DFT results

crystal	space group	case	functional	remark	result
InAgSTe	R3m	-	TASK	doubtful	mean Fermi velocity ⟨v_F⟩ 2.814 10⁵ m/s
TaSrO2	C2/m	keeping the CaTaO2 lattice	vdW-DF-C09	doubtful	mean Fermi velocity ⟨v_F⟩ 6.585 10⁵ m/s
CdPdSr2	P4/mmm	-	r²SCAN	doubtful	mean Fermi velocity ⟨v_F⟩ 5.659 10⁵ m/s
Bi2Zn	P-3m1	-	r²SCAN	-	mean Fermi velocity ⟨v_F⟩ 7.760 10⁵ m/s
B19 PtV	-	uniaxially strained by +3.6% along [100], zero transverse strain	PBEsol	-	mean Fermi velocity ⟨v_F⟩ 2.987 10⁵ m/s; E(ε) − E(0) 24.12 meV atom⁻¹; uniaxial normal stress (compression negative) 14.85 GPa
aluminium antimonide	P63/mmc	-	r²SCAN	-	mean Fermi velocity ⟨v_F⟩ 8.549 10⁵ m/s; E − E_ZB 282.2 meV atom⁻¹
ScMgSi2	P4/mmm	keeping the MgScGe2 lattice	AM05	doubtful	mean Fermi velocity ⟨v_F⟩ 6.174 10⁵ m/s
PtMoTi2	P4/mmm	-	PBEsol	doubtful	mean Fermi velocity ⟨v_F⟩ 3.196 10⁵ m/s